First-principles data

## amorphous Si12Te80Se8
r²SCAN+rVV10 results
remark: a learned potential made the glass; this method failed its lab check; its conductivities tend to be low
Allen-Feldman thermal conductivity (600 K): 0.130 W/(m K)

## TiSc3Co4Ge7 (space group I4/mmm, #139), random alloy
r2SCAN results
mixing energy: 2.8 meV/atom
interaction parameter: 0.056 eV per shared site
net spin moment: 0.00 μB/atom
density: 6.96 g/cm³
volume above Vegard's law: 0.0 %

## Ta2Ti2Pb4O13 (space group Imm2, #44)
r2SCAN results
electron density of states mass: 0.37 m_e
effective density of conduction states at 300 K: 5.6e+18 per cm³
distance to the next conduction band: 1.41 eV
hole mass: 2.0 m_e
hole density of states mass: 8.6 m_e
effective density of valence states at 300 K: 6.3e+20 per cm³

## Al5Fe2Ti (space group I4/mmm, #139)
r2SCAN results
interband ε2 (0.5 eV): 47
interband ε2 (0.75 eV): 39
interband ε2 (1 eV): 34
interband ε2 (1.25 eV): 31
interband ε2 (1.5 eV): 27
interband ε2 (2 eV): 25

## CaTaRh2 (space group P4/mmm)
r2SCAN results
interband ε2 (0.5 eV): 24
interband ε2 (0.75 eV): 29
interband ε2 (1 eV): 39
interband ε2 (1.25 eV): 24
interband ε2 (1.5 eV): 17
interband ε2 (2 eV): 13

## AlGdH6 (space group R-3m, #166)
HSE06+BSE results
remark: doubtful
binding energy of the lowest direct exciton: 0.283 eV
energy of the lowest bright exciton: 3.275 eV
refractive index at 589 nm with excitons: 2.759

## ScCdCuTl2Te4 (space group R3m, #160)
r2SCAN results
density: 6.72 g/cm³
energy above competing phases: 36 meV/atom
cohesive energy: 3.12 eV/atom

## LaCa (space group P-3m1, #164)
r2SCAN results
mean Bader basin volume (Ca): 29.2 Å³
mean Bader basin volume (La): 47.4 Å³